Computed values

compound & symmetry & functional & electronic band gap at the r2SCAN level without SOC [eV] \\
\hline
Y$_2$O$_2$(SeO$_4$) & I4$_1$/acd, tetragonal & r²SCAN & 3.58 \\
Rb2HAsO4·2H2O & P21/c & r²SCAN & 4.89 \\